According to HSE06+D3, kawazulite (Bi2Te2Se) (+4.5% uniaxial deformation along [11-20]) has a volume of 33.0 Å³ per atom.
According to r2SCAN, BaY2ZnO5 [Pnma, No. 62] (remark: without LO-TO splitting) has a highest zone-center phonon of 602 cm⁻¹.
At the r2SCAN level, Ca3Au9Ga2 [Pnnm, No. 58] shows a mean Bader charge (Ca) of 1.49 e, a mean Bader charge (Au) of -0.61 e and a mean Bader charge (Ga) of 0.51 e.
At the N12 level, FePt2Cd [P4/mmm] shows a density of states within about 0.2 eV of the Fermi level of 0.626 states/eV per atom, a mean Fermi velocity of 4.578 10⁵ m/s, a spin polarisation near the Fermi level of -52.88 %, a largest spin moment on one atom of 2.854 μB, a magnetocrystalline anisotropy (positive for an easy axis) of -0.423 meV/atom and a magnetocrystalline anisotropy per volume (positive for an easy axis) of -4.476 MJ/m³.
According to r2SCAN, ScMg8Au6 [R-3, No. 148] has a states at the Fermi level of 0.37 per eV per atom.
At the r2SCAN+rVV10 level, TlBaSeBr [R-3m] shows an energy above hull of 86 meV/atom, a cohesive energy of 3.82 eV/atom, a density of 5.66 g/cm³ and a formation energy with spin-orbit coupling of -1.604 eV/atom.
According to r2SCAN, ScCoZn3 [P-1, No. 2] has a magnetic moment of 0.10 μB per atom.
According to r2SCAN+U, NiMn2Ti3(PO4)6 [R3, No. 146] has a field gradient Vzz (Ni) of 0.56 ×10²¹ V/m², a field gradient's asymmetry (Ni) of 0.00, a quadrupole coupling size (Ni) of 2.20 MHz and a highest NQR line (Ni) of 1.10 MHz.